Calculated properties

the Rh-Ir-Pt compound Rh2Ir2Pt [P-3m1] was studied in r2SCAN, where its colour CIELAB (L*) equals 90, its colour CIELAB (a*) equals 0.00, its colour CIELAB (b*) equals 4 and its colour CIELAB (C*) equals 4. Within r2SCAN, the strontium bismuth oxide Sr6Bi2O11 [P1] (remark: signs depend on the cell's orientation) is found to have a piezoelectric stress coefficient (e21) of 0.03 C/m², a piezoelectric stress coefficient (e22) of -0.13 C/m², a piezoelectric stress coefficient (e23) of 0.03 C/m², a piezoelectric stress coefficient (e24) of -0.04 C/m², a piezoelectric stress coefficient (e25) of -0.02 C/m² and a piezoelectric stress coefficient (e26) of -0.08 C/m².